Simulation summary

Compound & Space group & System & Method & Remark & Result \\
\hline
trigonal La2O3(0001) contacted by Ti(0001) & - & - & r2SCAN+rVV10 with HSE06 band edges & this method failed a lab check: a barrier's change between two metals on one substrate & n-SBH 0.901 eV; p-SBH 4.37 eV \\
plutonium pentafluoride (PuF5) & I4/m, tetragonal & - & r2SCAN+rVV10 & - & specific isochoric heat capacity c_v at T = 298 K 0.376 J/g·K \\
CsKSnTe2Se & P-1, triclinic & - & r2SCAN+rVV10 & - & electric field gradient (EFG) V_zz at cesium nuclei -5.29 ×10²¹ V/m²; EFG asymmetry parameter η at the Cs site 0.82; Cs quadrupolar coupling constant C_Q (absolute value) 0.439 MHz; highest ν_NQR(Cs) 0.087 MHz; electric field gradient (EFG) V_zz at potassium nuclei -0.39 ×10²¹ V/m²; EFG asymmetry parameter η at the K site 0.98 \\
HoCo2Ge2 (001) surface & I4/mmm, tetragonal & terminated by half a layer of Ho, with Ge beneath & DFT-r2SCAN & - & vacuum work function 2.96 eV \\
gamma-sodium tetraborate & - & - & r2SCAN+SOC & - & spin-orbit-induced spin splitting in the valence band 0.00 meV; k-linear spin-splitting coefficient of the valence band 0.00 eV Å; conduction band spin-splitting energy 0.00 meV; SOC-induced spin-splitting parameter α (conduction band) 0.00 eV Å \\
Ru5Rh & Cm & - & DFT-r2SCAN & - & abs. cross section per particle volume (small sphere in water, 400–700 nm) 5.4 μm²/μm³; abs. cross section per particle volume (small sphere in water, 700–1350 nm) 2.6 μm²/μm³ \\
La4PtO7 & C2/m & - & DFT-r2SCAN & - & ΔE_f -3.19 eV atom⁻¹ \\
YNi5 & P6/mmm, hexagonal & - & DFT-r2SCAN & - & density of states at the Fermi level 0.72 per eV per atom \\